At the r²SCAN level, PaIrAl5 (#123) shows an ε2^inter(0.5 eV) of 31, an ε2^inter(0.75 eV) of 23, an ε2^inter(1 eV) of 20, an ε2^inter(1.25 eV) of 27, an ε2^inter(1.5 eV) of 25 and an ε2^inter(2 eV) of 22.
According to r²SCAN, La2Ni3P4 (#115) has an ε2^inter(3 eV) of 11 and an ε2^inter(5 eV) of 8.6.
At the r²SCAN level, RhInBi (F-43m) shows an ε2^inter(0.5 eV) of 34, an ε2^inter(0.75 eV) of 18, an ε2^inter(1 eV) of 20, an ε2^inter(1.25 eV) of 25, an ε2^inter(1.5 eV) of 23 and an ε2^inter(2 eV) of 24.
According to r²SCAN, CaPt2Al3 (C2/m) has an ε2^inter(0.5 eV) of 87, an ε2^inter(0.75 eV) of 69, an ε2^inter(1 eV) of 48, an ε2^inter(1.25 eV) of 36, an ε2^inter(1.5 eV) of 22 and an ε2^inter(2 eV) of 12.
At the r²SCAN level, Ba2Ca2Mg15 (#166) shows an ε2^inter(3 eV) of 4.5 and an ε2^inter(5 eV) of 1.7.
At the r²SCAN level, CaAgSi2 (#63) shows an ε2^inter(0.5 eV) of 43, an ε2^inter(0.75 eV) of 43, an ε2^inter(1 eV) of 19, an ε2^inter(1.25 eV) of 17, an ε2^inter(1.5 eV) of 16 and an ε2^inter(2 eV) of 13.
According to r²SCAN, Sc2ZnAl5 (#55) has an ε2^inter(0.5 eV) of 23, an ε2^inter(0.75 eV) of 14, an ε2^inter(1 eV) of 15, an ε2^inter(1.25 eV) of 18, an ε2^inter(1.5 eV) of 21 and an ε2^inter(2 eV) of 32.
At the r²SCAN level, TaFe2Rh (#123) shows an ε2^inter(0.5 eV) of 30, an ε2^inter(0.75 eV) of 30, an ε2^inter(1 eV) of 29, an ε2^inter(1.25 eV) of 24, an ε2^inter(1.5 eV) of 24 and an ε2^inter(2 eV) of 31.
According to r²SCAN, Y2Ru3Ge5 (#72) has an ε2^inter(0.5 eV) of 29, an ε2^inter(0.75 eV) of 32, an ε2^inter(1 eV) of 26, an ε2^inter(1.25 eV) of 19, an ε2^inter(1.5 eV) of 18 and an ε2^inter(2 eV) of 15.
At the r²SCAN level, IrAgZn6 (#25) shows an ε2^inter(3 eV) of 16 and an ε2^inter(5 eV) of 6.7.
According to r2SCAN+rVV10, SnBiAsS (Pmm2) has an ε2^inter(0.5 eV) of 30, an ε2^inter(0.75 eV) of 32, an ε2^inter(1 eV) of 51, an ε2^inter(1.25 eV) of 44, an ε2^inter(1.5 eV) of 32 and an ε2^inter(2 eV) of 37.
At the r²SCAN level, Sc2Ni (#62) shows an ε2^inter(0.5 eV) of 63, an ε2^inter(0.75 eV) of 34, an ε2^inter(1 eV) of 21, an ε2^inter(1.25 eV) of 19, an ε2^inter(1.5 eV) of 21 and an ε2^inter(2 eV) of 19.
According to r²SCAN, La2AgAu (#31) has an ε2^inter(3 eV) of 7.3 and an ε2^inter(5 eV) of 5.8.
According to r²SCAN, Hf2Zr2C3 (#12) has an ε2^inter(0.5 eV) of 21, an ε2^inter(0.75 eV) of 13, an ε2^inter(1 eV) of 14, an ε2^inter(1.25 eV) of 17, an ε2^inter(1.5 eV) of 17 and an ε2^inter(2 eV) of 13.
According to r²SCAN, Sc2Mg2Zn (#139) has an ε2^inter(3 eV) of 8.7 and an ε2^inter(5 eV) of 7.1.
At the r²SCAN level, Hf3Zr2Mn (#65) shows an ε2^inter(3 eV) of 18 and an ε2^inter(5 eV) of 9.4.
According to r²SCAN, LaCuAu11 (#12) has an ε2^inter(3 eV) of 9.0 and an ε2^inter(5 eV) of 5.4.
At the r²SCAN level, MgTiPtGa (#216) shows an ε2^inter(3 eV) of 15 and an ε2^inter(5 eV) of 12.
At the r²SCAN level, Ti2Rh5Al (#55) shows an ε2^inter(3 eV) of 34 and an ε2^inter(5 eV) of 8.6.
At the r²SCAN level, BaMgIrZn2 (#123) shows an ε2^inter(3 eV) of 8.7 and an ε2^inter(5 eV) of 6.1.
At the r²SCAN level, Ca3La3Ni4 (#38) shows an ε2^inter(0.5 eV) of 73, an ε2^inter(0.75 eV) of 49, an ε2^inter(1 eV) of 39, an ε2^inter(1.25 eV) of 31, an ε2^inter(1.5 eV) of 25 and an ε2^inter(2 eV) of 19.
According to r²SCAN, Ti2Ir3In (#123) has an ε2^inter(3 eV) of 21 and an ε2^inter(5 eV) of 15.
According to r²SCAN, Ca2Pd2Cu (#15) has an ε2^inter(3 eV) of 7.9 and an ε2^inter(5 eV) of 5.1.
At the r²SCAN level, Ca5AuGa4 (#123) shows an ε2^inter(0.5 eV) of 60, an ε2^inter(0.75 eV) of 29, an ε2^inter(1 eV) of 17, an ε2^inter(1.25 eV) of 14, an ε2^inter(1.5 eV) of 17 and an ε2^inter(2 eV) of 8.4.
According to r²SCAN, TiWZn (#129) has an ε2^inter(0.5 eV) of 48, an ε2^inter(0.75 eV) of 43, an ε2^inter(1 eV) of 42, an ε2^inter(1.25 eV) of 39, an ε2^inter(1.5 eV) of 41 and an ε2^inter(2 eV) of 31.
According to r²SCAN, Ga2Al2Sn (I4/mmm) has an ε2^inter(3 eV) of 14 and an ε2^inter(5 eV) of 2.4.
According to r²SCAN, Mg2IrZn3 (R-3m) has an ε2^inter(3 eV) of 15 and an ε2^inter(5 eV) of 8.3.
At the r²SCAN level, LaScIn2 (#225) shows an ε2^inter(0.5 eV) of 20, an ε2^inter(0.75 eV) of 39, an ε2^inter(1 eV) of 39, an ε2^inter(1.25 eV) of 40, an ε2^inter(1.5 eV) of 30 and an ε2^inter(2 eV) of 21.
According to r²SCAN, Ti6As2O (#12) has an ε2^inter(3 eV) of 13 and an ε2^inter(5 eV) of 8.1.
At the r²SCAN level, Sr2AgZn3Si4 (P-4m2) shows an ε2^inter(3 eV) of 20 and an ε2^inter(5 eV) of 6.6.
According to r²SCAN, Sc5BSe4 (#87) has an ε2^inter(0.5 eV) of 13, an ε2^inter(0.75 eV) of 3.0, an ε2^inter(1 eV) of 2.7, an ε2^inter(1.25 eV) of 2.2, an ε2^inter(1.5 eV) of 4.8 and an ε2^inter(2 eV) of 7.4.
At the r²SCAN level, MnCoRhGe (#216) shows an ε2^inter(3 eV) of 13 and an ε2^inter(5 eV) of 11.